DFT results

DFT (r2SCAN) run on Pt6Rh2Co in Fmmm finished: cobalt site moment = 2.36 μ_B, rhodium site moment = 0.90 μ_B
DFT (r2SCAN) run on ScAgS2 in P-3m1 finished: vibrational frequency with the highest IR intensity = 219 cm^-1, integrated IR intensity (strongest peak) = 1859 km/mol, IR intensity summed over all modes = 2480 km/mol, maximum polar-mode LO frequency ω_LO = 376 cm^-1
DFT-PBEsol run on Ga2Fe2YC in P4/mmm, (001) biaxial strain, ε_∥ = +3%, ε_⊥ = 0 finished: lowest zone-centre optic mode frequency (negative when imaginary) = 120.9 cm^-1
DFT (r2SCAN) run on LiSi2B in P4_2/nmc finished: F_vib(50 K) = 73 meV atom⁻¹, F_vib(100 K) = 73 meV atom⁻¹, F_vib(200 K) = 68 meV atom⁻¹, F_vib(298 K) = 55 meV atom⁻¹, F_vib(600 K) = -16 meV atom⁻¹, F_vib(1000 K) = -167 meV atom⁻¹